Compound & Symmetry & Case & Method & Result \\
\hline
hexagonal LaPt2B & P6222 & neutral Va_La, La-rich & r²SCAN & E_f (unrelaxed) 4.22 eV; change in total magnetic moment 0.0 μB \\
alpha-manganese telluride & - & neutral Va_Mn, Mn-rich & r²SCAN+rVV10 & E_f (unrelaxed) 1.12 eV \\